Formula & Symmetry & System & Theory & Remark & Result & expt. \\
\hline
Cu$_{2}$MgGeTe$_{4}$ & I$\bar{4}$2m & at 300 kelvin & r2SCAN+rVV10 & - & median heat-carrier MFP 95 nm; median group speed of heat-conducting phonon modes 1.8 km/s; τ$_{median}$ of heat-conducting phonons 51 ps & - \\
Ba$_{6}$Sb$_{2}$N & Cmce & - & r2SCAN+rVV10 & - & unsigned quadrupole coupling constant (QCC) of N 0.876 MHz; highest-frequency N NQR line 0.874 MHz & - \\
Bi2Te2BrCl & P3m1 & - & r2SCAN+rVV10 & - & unsigned quadrupole coupling constant (QCC) of Cl 0.174 MHz; highest-frequency Cl NQR line 0.087 MHz & - \\
CuCo$_{4}$InSe$_{8}$ & F$\bar{4}$3m & at 600 kelvin & r2SCAN meta-GGA & - & median heat-carrier MFP 41 nm; median group speed of heat-conducting phonon modes 2.4 km/s; τ$_{median}$ of heat-conducting phonons 16 ps & - \\
CdAlAsO & Pca2$_{1}$ & - & HSE06 hybrid DFT & - & theoretical E$_{gap}$ 1.10 eV & - \\
Na$_{2}$HPO$_{4}$ & P2$_{1}$/c & - & r2SCAN meta-GGA & - & second-order elastic constant C$_{46}$ 5.2 GPa & - \\
SrLaCuAlO$_{5}$ & Pbcm & - & r2SCAN+U & - & unsigned quadrupole coupling constant (QCC) of La 106 MHz; highest-frequency La NQR line 22.7 MHz; V$_{zz}$(Cu) -9.58 ×10²¹ V/m²; η of the EFG at Cu 0.05; unsigned quadrupole coupling constant (QCC) of Cu 51.0 MHz; highest-frequency Cu NQR line 25.5 MHz & - \\
Pt5Cu4Zn & P4/mmm & - & r2SCAN meta-GGA & - & Bader partial charge averaged over Pt sites -0.46 e; Bader partial charge averaged over Cu sites 0.41 e; Bader partial charge averaged over Zn sites 0.67 e & - \\
Cs2(N3)Br & P4/mbm & - & r2SCAN+rVV10 & - & average volume per atom 26.7 Å^3/atom & - \\
zinc-blende SiGe & F-43m & Sb on Si's site next to Sb on Si's site, an ordered alloy & HSE06 hybrid DFT & - & net spin magnetic moment m$_{s}$ at defect charge +2 0 Bohr magnetons & - \\
Ba$_{3}$SrGa & P4$_{2}$/mnm & - & r2SCAN meta-GGA & - & energy above the hull (EAH) 37 meV atom⁻¹; cohesive energy (E$_{coh}$) 2.33 eV/atom; ρ$_{calc}$ 3.73 g/cm3 & - \\
CaGa$_{2}$As$_{2}$ & R$\bar{3}$m & - & HSE06 with spin–orbit coupling & - & ratio of electrical conductivity to relaxation time at room temperature without doping 0.00092 ×10¹⁸ per Ω m s; ratio of electrical conductivity to relaxation time at 600 K without doping 0.098 ×10¹⁸ per Ω m s; ratio of electrical conductivity to relaxation time at 900 K without doping 0.61 ×10¹⁸ per Ω m s & - \\
TiAl3-type TaNi$_{3}$ & - & - & r2SCAN meta-GGA & - & second-order elastic constant C$_{11}$ 333 GPa; second-order elastic constant C$_{12}$ 217 GPa; second-order elastic constant C$_{13}$ 184 GPa; second-order elastic constant C$_{33}$ 358 GPa; second-order elastic constant C$_{44}$ 134 GPa; second-order elastic constant C$_{66}$ 137 GPa & - \\
Na$_{2}$SnTeS$_{4}$ & I$\bar{4}$ & - & r2SCAN+rVV10 & - & effective hole mass parallel to the ab plane 4.5 m0; m$_{h}$* (∥ c) 12 m0 & - \\
HoAgPb & P63mc & - & r2SCAN meta-GGA & - & unscreened Drude plasma energy 1.96 eV; lowest principal unscreened plasma frequency 1.39 eV; lowest plasmon energy 12.77 eV; opaque-surface solar absorptance α$_{sol}$ 48 %; VLT (10 nm film) 17 %; hyperbolic window width 0.00 eV & - \\
BaSrPtSi & R3m & - & DFT (PBEsol) & - & C$_{13}$ 5.88 GPa; C$_{33}$ 27.83 GPa; C$_{44}$ 2.34 GPa; directionally averaged bare plasma frequency 2.491 eV; in-plane Drude plasma frequency 2.979 eV; orientation-averaged ρλ product 36.44 10⁻¹⁶ Ω m² & - \\
NaCu$_{2}$HfCl$_{8}$ & P$\bar{1}$ & - & r2SCAN+rVV10 & - & m*$_{e}$ (∥ layers) 12 m0; electron effective mass m$_{n}$* (density of states) 11 m0; effective density of states for electrons at room temperature 8.9e+20 cm⁻³; spacing of the two lowest conduction bands in the spin channel of the CBM 2.35 eV; hole effective mass m$_{p}$* 3.3 m0; hole eff. mass (in-plane) 2.2 m0 & - \\
AlPO$_{4}$ & C2 & - & r2SCAN meta-GGA & - & band gap pressure coefficient 92.5 meV/GPa; theoretical bandgap volume deformation potential α$_{V}$ -0.99 eV; theoretical dE_g^dir/d ln V -0.89 eV; inverse volume compressibility 10.7 GPa & AlPO4 (berlinite, P3121): bulk modulus 36 GPa (single crystal, isothermal, pressure derivative assumed 4, static compression) \\
amorphous Ta$_{0.8}$Bi$_{0.2}$O$_{2.3}$ & - & - & r2SCAN+rVV10 & a learned potential made the glass & volumetric mass density 7.810 g/cm3; modulus of elasticity 82.6 GPa; mean cation coordination number 5.67; bond length (mean) 2.033 Å; formation energy E$_{f}$ -2.78 eV/atom & - \\
R-3m KPrS2(10-14) on F-43m TaRuSb(100) & - & - & r2SCAN+rVV10 with HSE06 band edges & 4f levels left out & valence band offset E$_{v}$(film) − E$_{v}$(substrate) -2.13 eV; conduction band offset E$_{c}$(film) − E$_{c}$(substrate) -0.30 eV & - \\
Fe$_{2}$NiZnC & P4/mmm & ++− spin pattern & rMS-RPBEl & doubtful & energy relative to the FM-initialized state -33.20 meV per Fe atom & - \\
L10 MnIr & - & (001) surface plane, terminated by Mn over Ir and, on the other side, terminated by Ir over Mn & r2SCAN meta-GGA & - & average surface formation energy 2.76 J/m2; mean direction-averaged surface stress (tensile positive) 0.9 N/m & - \\
Sr$_{2}$Ni$_{3}$ZnGe$_{4}$ & P$\bar{4}$m2 & - & r2SCAN meta-GGA & - & strontium 4d density of states at the Fermi energy per eV per strontium atom 0.37; nickel 3d density of states at the Fermi energy per eV per nickel atom 0.55; zinc 3d density of states at the Fermi energy per eV per zinc atom 0.017; germanium 4s density of states at the Fermi energy per eV per germanium atom 0.030; germanium 4p density of states at the Fermi energy per eV per germanium atom 0.42 & - \\
KTaO3/Ba0.5Pb0.5Hf0.25Ti0.75O3 on NdScO3(001) & - & - & a dielectric-dependent hybrid with spin–orbit coupling & - & valence band offset E$_{v}$(first layer) − E$_{v}$(second layer) -0.667 eV; theoretical band gap E$_{g}$ of the first layer 3.717 eV; theoretical band gap E$_{g}$ of the second layer 2.778 eV & - \\